Calculated properties

Calculations on Ag2CdSnSe4 in Ama2 with DFT-HSE06 yield a density of electronic states g(E) within roughly 0.4 eV on either side of the Fermi level of 0.205 states/eV per atom.

With r2SCAN+rVV10, we obtain for the (001) surface of SrSn₃Se₄ in Pm a surface energy per unit area of 0.50 J/m^2.

Calculations on Ba₄HoPt₃O₁₂ in C2/m with DFT-HSE06 (remark: 4f levels left out) yield a calculated single-spin-channel band gap of 3.87 eV.

With HSEsol, we obtain for Cs₄PrSc₃P₈S₂₈ in C2 (remark: 4f levels left out) a calculated energy gap including spin-orbit interaction of 3.14 eV.

Calculations on YFe₂Ga in Pmma with DFT-r2SCAN yield a magnetic moment per atom of 1.07 μB/atom.

With r2SCAN, for the best-conducting or the mean polarisation, we obtain for NdAl₂C₂ in P3̄m1 a threshold energy for interband transitions to give ε″ = 1 (most conductive or averaged polarisation) of 1.05 eV.

With SOGGA, we obtain for BaFe₂F₈ in C2 a highest spin magnetic moment among all atomic sites of 4.065 Bohr magnetons.

Calculations on KLaO₂ in R3̄m (at a pressure of 2.5 GPa) with DFT-PBEsol yield a lowest optical phonon frequency at Γ (imaginary shown as negative) of 99.42 cm^-1, an average lattice thermal conductivity at room temperature of 5.990 W/(m K), a lattice thermal conductivity perpendicular to the c axis at room temperature of 7.308 W/(m K), a lattice thermal conductivity in the c direction at room temperature of 3.353 W/(m K) and a mean phonon thermal conductivity κph at room temperature, excluding phonon-isotope scattering of 6.011 W/(m K).

With DFT-r2SCAN, we obtain for La₄Zn₂GaAl in R3̄m an average volume per atom of 27.0 Å³ per atom.

Calculations on holes in CdC₅ONH₅Cl₂ in C2/c with HSE06 with spin–orbit coupling yield a maximum PF/τ at room temperature of 9.5 ×10¹⁰ W/(m K² s), a maximum PF/τ at 600 K of 13 ×10¹⁰ W/(m K² s) and a maximum PF/τ at 900 K of 13 ×10¹⁰ W/(m K² s).

With r2SCAN+D3(BJ), we obtain for CaAl₂SnO₆ in R3 a static εr of 11.7.

Calculations on the Cu interstitial in a-Hf₁₈.₁₈Si₁₈.₁₈O₄₅.₄₅N₁₈.₁₈ (site-averaged, EF at VBM, μ_Cu from fcc Cu) with DFT-r2SCAN (remark: the same calculation in HSE06 failed its lab check in oxides; a learned potential made the glass) yield a ΔEf (charge state +3) of -0.75 eV, a ΔEf (charge state +2) of -0.80 eV, a ΔEf (charge state +1) of -0.42 eV, a ΔEf (charge state 0) of 2.27 eV and a ΔEf (charge state -1) of 4.72 eV.

Calculations on a random solid solution of Ni₀.₅Fe₁.₅B in I4/mcm with DFT-r2SCAN yield a ΔE_mix of 27.1 meV atom⁻¹, a solid-solution interaction parameter W of 0.217 eV per shared site, a net spin magnetization of 1.21 μB/atom, a D_calc of 7.62 g/cm^3 and a unit-cell volume increase over the Vegard value of 0.2 %.

Calculations on MoCu₂ in R3̄m with DFT-PBEsol yield an incompressibility of 191 GPa.

With DFT-r2SCAN, we obtain for K₂AgI₂Br in Immm (same cell size and shape as K₂NaI₂Br) (remark: without LO-TO splitting) a highest Γ-point phonon frequency of 128 cm^-1.

Calculations on NaCaBeF₅ in C2/c with DFT-r2SCAN yield a magnitude of e²qQ/h at the Ca site of 3.86 MHz, a position of the highest-frequency peak in the calcium NQR spectrum of 0.819 MHz, an electric field gradient Vzz at Be of -0.053 ×10²¹ V/m², an EFG asymmetry (Be) of 0.70, a magnitude of e²qQ/h at the Be site of 0.068 MHz and a position of the highest-frequency peak in the beryllium NQR spectrum of 0.037 MHz.

With derived from AMSET without the carriers' screening of phonons (r2SCAN's bands fitted to HSE06's, with spin-orbit coupling), and from the phonons' Boltzmann equation (r2SCAN), we obtain for GaAlN2 in Pna21 (temperature: 300) a peak p-type ZT at 600 K with the lattice thermal conductivity scaled from 300 K of 0.0116.

Calculations on Sc3Ag2Ga4 in C2/m with DFT-r2SCAN yield a n(Ga 4p) per atom summed over filled states of 2.6 and a centre of gravity of the occupied Ga 4p states with respect to the Fermi energy of -3.09 eV.

Calculations on Y₃Mg₃AgZn₂ in P6̄2m with DFT-r2SCAN yield a n(Y 4d) per atom summed over filled states of 2.5, a centre of gravity of the occupied Y 4d states with respect to the Fermi energy of -1.35 eV, a n(Ag 4d) per atom summed over filled states of 9.8, a centre of gravity of the occupied Ag 4d states with respect to the Fermi energy of -5.36 eV, a n(Zn 3d) per atom summed over filled states of 9.9 and a centre of gravity of the occupied Zn 3d states with respect to the Fermi energy of -7.07 eV.

With r2SCAN+rVV10, we obtain for KPtPaSe₃ in Cmcm an E_above_hull of 11 meV atom⁻¹, a cohesive energy of 5.01 eV/atom, a D_calc of 7.66 g/cm^3 and a formation energy with SOC of -1.337 eV/atom.

Calculations on Ba₂Au₆SnSi in R3̄m with DFT-r2SCAN yield a nearest-neighbour Au–Si distance of 2.43 Å, a nearest-neighbour Au–Sn distance of 2.74 Å and a nearest-neighbour Ba–Au distance of 3.61 Å.

Calculations on VB₃ in C2/m with DFT-r2SCAN yield a temperature coefficient of resistance (TCR) at room temperature of 0.57 % per K, a specific electrical resistance at 77 K of 0.36 uOhm cm, an electrical resistivity ρ at room temperature of a 8 nm wire oriented along the most favourable of the three axes of 32 uOhm cm, an electronic mean free path λ at room temperature weighted by contribution to the current of 18 nm, a Drude relaxation time at room temperature of 36 fs and an electronic part of the thermal conductivity at room temperature derived from the electrical resistivity via the W–F law of 51 W/(m K).

Calculations on Ca8PtSn2 in C2/m with DFT-r2SCAN yield a n(Pt 5d) per atom summed over filled states of 9.5, a centre of gravity of the occupied Pt 5d states with respect to the Fermi energy of -3.05 eV, a n(Sn 5s) per atom summed over filled states of 1.7, a centre of gravity of the occupied Sn 5s states with respect to the Fermi energy of -7.40 eV, a n(Sn 5p) per atom summed over filled states of 4.5 and a centre of gravity of the occupied Sn 5p states with respect to the Fermi energy of -1.97 eV.

With r2SCAN+rVV10, we obtain for C16H7CuN9 in P-1 a n(H 1s) per atom summed over filled states of 0.6 and a centroid of the occupied H 1s PDOS (E_VBM = 0) of -6.95 eV.